Crystal; Space group; Case; Theory; Remark; Result
Hf2TiSiC4; P3m1; P3m1 order with 30% unlike pairs; HSE06; -; formation energy per atom -0.2 eV atom⁻¹
ordered Mg0.6Hg0.4O; No. 166; -; r2SCAN; doubtful; hole effective mass (harmonic mean over directions) 1.050 mₑ
N3TaVZr; No. 174; -; r2SCAN+SOC; -; formation energy per atom -1.3 eV atom⁻¹
AuMgPtSc; No. 216; Cd substitutional on Au, 1 in every 16 substituted; GAM; -; electronic density of states near the Fermi level (within about 0.4 eV) 0.529 states/eV per atom
Sc5IrCu4; P4/mmm; -; r2SCAN; -; calculated band-gap energy (incl. SOC) 0.00 eV
amorphous Ni57Zn43; -; -; r2SCAN; a learned potential made the glass; "density 8.622 g/cm^3; mean coordination 12.076; mean bond length 2.537 Å; formation energy per atom (E_form) -0.058 eV atom⁻¹"
AuBa3Pd3; No. 12; -; r2SCAN; -; "shortest Pd–Pd distance 2.64 Å; minimum palladium–gold bond distance d_min 2.70 Å; minimum barium–palladium bond distance d_min 3.28 Å; minimum barium–gold bond distance d_min 3.33 Å"
AgIn5Se8 (001) (P-42m) on a Ge (100) (Fd-3m) substrate; -; -; r2SCAN+rVV10 with HSE06 band edges; -; "barrier height for holes going from the film to the substrate -1.29 eV; barrier height for electrons going from the substrate to the film -0.782 eV"
HgO3V; No. 2; valence-band holes; HSE06+SOC; -; "maximum PF/τ at 300 K 12 ×10¹⁰ W/(m K² s); maximum PF/τ at 600 K 21 ×10¹⁰ W/(m K² s); maximum PF/τ at 900 K 28 ×10¹⁰ W/(m K² s)"
F6GaNi; No. 148; -; r2SCAN+U shifted to the HSE06 gap; -; "ordinary refractive index at 589 nm 1.67; index of refraction for c-polarized light (589 nm) 1.68"
Hf2In4Sn(110) slab; No. 127; -; PBEsol; -; γ_surf 1.2 J m-2
Cl3CsV; No. 194; absolute temperature 300 K; r2SCAN+U+rVV10; -; "a-axis lattice thermal conductivity of a single 100 nm grain 0.68 W m⁻¹ K⁻¹; single-grain lattice thermal conductivity κl (b axis, 100 nm grain) 0.68 W m⁻¹ K⁻¹; κL along c in a single 100 nm grain 3.6 W m⁻¹ K⁻¹"
Ti3Pt4Bi2Sb2; I-42m; at 600 K; r2SCAN; -; "a-axis lattice thermal conductivity of a single 100 nm grain 2.7 W m⁻¹ K⁻¹; single-grain lattice thermal conductivity κl (b axis, 100 nm grain) 2.7 W m⁻¹ K⁻¹; κL along c in a single 100 nm grain 2.4 W m⁻¹ K⁻¹"
Cd2(SO4)(OH)2; C2/c; interstitial O; r2SCAN with HSE06 band edges; -; emission linewidth at 300 K for hole capture by the -2 charge state 0.61 eV
FeRh15Ir4; P4/mmm; -; r2SCAN; -; magnetic moment per atom 0.0 Bohr magnetons per atom
Au15Ba2In2; No. 166; -; r2SCAN; -; avg. Im ε_inter for λ from 800 to 2500 nm 43